Simulation summary

[HSE06+SOC] Sr₂AgAuO₄ (space group #12), p-type conduction: Seebeck coefficient at 300 K (doping 1e+18 per cm³) = 630 μV/K, Seebeck coefficient at 300 K (doping 1e+19 per cm³) = 433 μV/K, Seebeck coefficient at 300 K (doping 1e+20 per cm³) = 243 μV/K, Seebeck coefficient at 300 K (doping 1e+21 per cm³) = 90 μV/K
[HSE06+SOC] Si₂Te₃S (space group #8), p-type conduction: Seebeck coefficient at 300 K (doping 1e+18 per cm³) = 614 μV/K, Seebeck coefficient at 300 K (doping 1e+19 per cm³) = 418 μV/K, Seebeck coefficient at 300 K (doping 1e+20 per cm³) = 231 μV/K, Seebeck coefficient at 300 K (doping 1e+21 per cm³) = 77 μV/K
[HSE06+SOC] CuBO₂ (space group #122), p-type conduction (remark: The holes are so heavy that they may hop rather than move in bands, which the calculation assumes): Seebeck coefficient at 300 K (doping 1e+18 per cm³) = 817 μV/K, Seebeck coefficient at 300 K (doping 1e+19 per cm³) = 618 μV/K, Seebeck coefficient at 300 K (doping 1e+20 per cm³) = 421 μV/K, Seebeck coefficient at 300 K (doping 1e+21 per cm³) = 234 μV/K
[HSE06+SOC] HgGeSe (space group #12), p-type conduction: Seebeck coefficient at 300 K (doping 1e+18 per cm³) = -17 μV/K, Seebeck coefficient at 300 K (doping 1e+19 per cm³) = -17 μV/K, Seebeck coefficient at 300 K (doping 1e+20 per cm³) = -15 μV/K, Seebeck coefficient at 300 K (doping 1e+21 per cm³) = 7 μV/K